Computed values

When a Ba vacancy (VBa) in Ti3Ba4O10 (Fmm2, #42) (8c site at fractional coordinates (0, 0.2, 0.0), growth optimized for forming this defect) is calculated with r2SCAN with HSE06 band edges (remark: further charges may be stable), the formation energy with Fermi level in mid gap is 1.18 eV.

When melt-quenched amorphous Ta2O5-BaO-SiO2-ZrO2 (33.6 mol% BaO, 22.8 mol% SiO2 and 9.4 mol% ZrO2, balance Ta2O5) is calculated with DFT (r2SCAN) (remark: a learned potential made the glass), the static dielectric constant is 14.336.

We ran DFT (r2SCAN) on Zr3Rh4 (R-3) and found that its plasma frequency is 2.45 eV, its rms Fermi velocity is 2.49 ×10⁵ m/s, its resistivity times mean free path is 22.7 ×10⁻¹⁶ Ω m², its lowest plasma frequency is 2.38 eV, its highest plasma frequency is 2.57 eV and its resistivity times mean free path along best axis is 21.8 ×10⁻¹⁶ Ω m².

When Co4TiZr (F-43m, #216) is calculated with DFT (r2SCAN), the density of states within about 0.4 eV of the Fermi level is 1.273 states/eV per atom, the shear modulus (Hill average) is 101.7 GPa, the Young's modulus (Hill average) is 263.4 GPa, the elastic constant C11 is 328.3 GPa, the elastic constant C12 is 157.7 GPa and the elastic constant C44 is 114.4 GPa.

When Gd2Rh3Al (R-3m) is calculated with DFT (r2SCAN), the density of states within about 0.2 eV of the Fermi level is 0.419 states/eV per atom, the spin polarisation near the Fermi level is 12.00 %, the shear modulus (Hill average) is 48.57 GPa, the Young's modulus (Hill average) is 130.0 GPa, the elastic constant C11 is 225.2 GPa and the elastic constant C12 is 67.44 GPa.

We ran r2SCAN+rVV10 on melt-quenched amorphous HfO2-TiO2-SiO2 (26 mol% TiO2 and 24 mol% SiO2, balance HfO2) (remark: a learned potential made the glass) and found that its density is 6.292 g/cm³, its Young's modulus is 114.772 GPa, its mean coordination of the cations is 5.510, its mean bond length is 1.974 Å and its formation energy is -3.408 eV/atom.

When Fe3Sr3N5 (P-1, #2) is calculated with r2SCAN and HSE06, the strongest infrared line is 531 cm-1, the strongest infrared line's intensity is 1053 km/mol, the total infrared intensity is 9058 km/mol and the highest polar longitudinal frequency is 710 cm-1.

We ran r2SCAN+rVV10 on Ag2LaSbSe4 (Imma, #74) and found that its electron density of states mass is 0.60 m_e, its effective density of conduction states at 300 K is 1.2e+19 per cm³, its distance to the next conduction band is 0.00 eV, its hole mass is 0.33 m_e, its hole density of states mass is 0.89 m_e and its effective density of valence states at 300 K is 2.1e+19 per cm³.

We ran DFT (LDA) on AgIrBa2C (P4/mmm, #123) and found that its density of states within about 0.4 eV of the Fermi level is 0.446 states/eV per atom.

When Ti5VC6 (C2/m, #12) (under biaxial strain of +1.5% in the (100) plane, other dimensions fixed) is calculated with PBEsol+DMFT, the largest lasting moment of a d shell in the paramagnet is 0.113 μB, the largest instantaneous moment of a d shell is 1.706 μB and the mass enhancement of the quasiparticles is 1.093.

When C18H32CuN2O16 (P-1, #2) is calculated with r2SCAN+rVV10, the energy above hull is 119 meV/atom, the cohesive energy is 4.59 eV/atom and the density is 1.72 g/cm³.

When RbCsTe (P4/nmm) is calculated with SevenNet-0 (machine-learned potential), the lowest optical phonon at the zone centre (negative if imaginary) is 26.36 cm⁻¹.